Calculated properties

With hybrid DFT (HSE06), we obtain for GaCuSi2As4 [I-4, tetragonal] a net moment of 0.00 μB/formula unit.
With DFT (r2SCAN), we obtain for pyrochlore ytterbium dititanate (remark: the magnetic order is undecided) a magnetic moment of 2.00 μB per formula unit.
Calculations on PtCuSn2 [P-3m1] with DFT (r2SCAN) yield a total magnetic moment of 0.00 μB per formula unit.
With HSEsol, we obtain for NiCo4Fe5 [P4/m, tetragonal] (remark: another spin order may be lower) a magnetic moment per formula unit of 24.42 μB.
With HSE12, we obtain for orthorhombic gadolinium manganite (remark: not the ground state) a total spin moment of 11.0 μB/formula unit.
Calculations on Pd6Ba5 [Cmmm, orthorhombic] with DFT (r2SCAN) yield a total magnetic moment of 0.00 μB/formula unit.
With r2SCAN+rVV10, we obtain for InZnAsS [R3m, rhombohedral] a magnetic moment of 0.00 μB per formula unit.
Calculations on Sn2AuRu3Er2 [P-4m2, tetragonal] with DFT (r2SCAN) (remark: another spin order may be lower) yield a net magnetic moment of 6.12 μB per formula unit.
With DFT (r2SCAN), we obtain for NiNa2KO3 [Cmcm, orthorhombic] a total spin moment per formula unit of 0.00 μB.
Calculations on Ge15Si3Se28S8 [P222, orthorhombic] with HSEsol yield a magnetic moment of 0.00 μB per formula unit.
With r2SCAN+rVV10, we obtain for Pd2Cs3Br7 [I4/mmm, tetragonal] a net magnetic moment of 0.00 μB per formula unit.
Calculations on NaMn2As2 [I4/mmm] with DFT (r2SCAN) yield a net moment of 0.00 μB/formula unit.
Calculations on RuCs2Cl2Br4 [I4/mmm, tetragonal] with DFT (r2SCAN) (remark: another spin order may be lower) yield a net magnetic moment of 2.00 μB/formula unit.
With r2SCAN+U, we obtain for Mn3O4F [Cmcm, orthorhombic] a net moment per formula unit of 0.00 μB.
With DFT (r2SCAN), we obtain for CoRh [C2/m, monoclinic] (remark: another spin order may be lower) a net moment per formula unit of 2.70 μB.
With DFT (r2SCAN), we obtain for Al4Cu4Mn4Y [I4/mmm, tetragonal] a total spin moment of 0.00 μB/formula unit.